Computed values

C9H6FNO2 (P21/c) by HSE06 hybrid DFT -> calculated least direct gap 4.08 eV, calculated band gap with spin-orbit coupling 3.98 eV
Zr5Pb3 (P63/mcm, No. 193) by r2SCAN meta-GGA -> bulk modulus 104 GPa
ScMgNi (Cmcm), (021) surface, ending in Sc over MgNi by r2SCAN meta-GGA -> work function 3.4 eV
orthorhombic YInO3, (010) in-plane biaxial strain of +0.8% by DFT (PBEsol) -> lowest optical phonon at the zone centre (negative if imaginary) -36.79 cm⁻¹, mean electronic relative permittivity 4.688, long-wavelength refractive index (mean over directions) 2.165
Co3Pd (P-6m2, No. 187), magnetic ordering: ferromagnetic by PBEsol+SOC -> net magnetic moment 1.3 μB/atom
CsRb2KSb2O5 (Cm, No. 8) by r2SCAN shifted to the HSE06 gap -> refractive index at long wavelengths 1.78, electronic permittivity 3.15, refractive index at 589 nm 1.83, birefringence at long wavelengths 0.069, birefringence at 589 nm 0.089, Abbe number 19
YZnGaO4 (P1, No. 1) by r2SCAN meta-GGA -> net magnetic moment 0.0 μB/atom
WAs (Pnma, No. 62) by r2SCAN+rVV10 -> density of states within about 0.2 eV of the Fermi level 0.395 states/eV per atom